We ran r2SCAN+rVV10 on ZrSeS [P3m1] and found that its relaxation strain of the exfoliated layer is 0.0 %, its bulk interlayer spacing is 6.03 Å and its closest interlayer contact distance is 3.71 Å.